First-principles data

Ba3Fe2RuO9 (barium iron ruthenium oxide) (space group P63mc, No. 186) / r2SCAN+U / plasma frequency 0.32 eV / rms Fermi velocity 0.45 ×10⁵ m/s / resistivity times mean free path 220 ×10⁻¹⁶ Ω m² / lowest plasma frequency 0.12 eV / highest plasma frequency 0.39 eV / resistivity times mean free path along best axis 157 ×10⁻¹⁶ Ω m²
bixbyite In2O3 (space group Ia-3, No. 206), molybdenum incorporated on the indium sublattice paired with carbon incorporated on the oxygen sublattice / HSE06 (remark: the host may rearrange around C_O–Mo_In(+8); C_O–Mo_In(+8) may not be converged; a level of C_O–Mo_In may be missing; shallow levels aren't counted) / highest stable charge 8 e
BaCoOsO6 (barium cobalt osmium oxide) (space group P312, No. 149), at 600 kelvin / r2SCAN+U / lattice thermal conductivity 2.7 W/(m K) / isotopically pure lattice thermal conductivity 2.7 W/(m K) / lattice thermal conductivity in 100 nm grains 2.3 W/(m K) / lattice thermal diffusivity 1.0 mm²/s / isochoric heat capacity 2.70 MJ/(m³ K) / heat capacity weighted anharmonic linewidth percent of frequency 3.2
CoVO4 (space group C2/m) / r2SCAN+U / distance to the next valence band 0.07 eV
K2AgMnCl5 (space group Cmc21) / r2SCAN+U+rVV10 / formation energy -1.67 eV per atom
Ti2CN (space group R-3m) / r²SCAN / plasma energy in r2SCAN 6.33 eV / resistivity at 300 K of a square wire 8 nm wide in r2SCAN 24.1 μΩ cm / phonon-limited resistivity at 77 K by Ziman's formula in r2SCAN 0.59 μΩ cm / Drude lifetime of the electrons at 300 K in r2SCAN 9.4 fs / rise of the phonon-limited resistivity with temperature at 300 K in r2SCAN 0.498 % per K / ratio of the highest to the lowest resistivity by direction in r2SCAN 1.06
Cs2Gd7SiCl18 (space group R-3, No. 148) / r2SCAN+rVV10 / formation energy -2.48 eV per atom
KAlAs2O7 (space group P-1) / r²SCAN / hole mass (at 12° from the normal to the ac plane) 3.7 m_e / hole mass (at 14° from c) 6.0 m_e / hole mass (at 10° from a) 14 m_e
V2RuNi3 (space group P4/mmm) / PET-OMat-S (machine-learned potential) / bulk modulus 206 GPa
ZnMoO4 (space group C2/c), electrons / r2SCAN + SOC / Seebeck coefficient at 900 K (doping 1e+18 per cm³) -787 μV/K / Seebeck coefficient at 900 K (doping 1e+19 per cm³) -589 μV/K / Seebeck coefficient at 900 K (doping 1e+20 per cm³) -391 μV/K / Seebeck coefficient at 900 K (doping 1e+21 per cm³) -196 μV/K
intermetallic SrIn2 (space group P63/mmc, No. 194), neutral strontium vacancy, Sr-rich / r²SCAN / formation energy 2.10 eV
V2MnNiIr2Al2 (space group P-4m2, No. 115) / r²SCAN / quadrupole coupling size (Mn) 5.72 MHz / highest NQR line (Mn) 1.72 MHz / field gradient Vzz (Ni) -5.24 ×10²¹ V/m² / field gradient's asymmetry (Ni) 0.00 / quadrupole coupling size (Ni) 20.5 MHz / highest NQR line (Ni) 10.3 MHz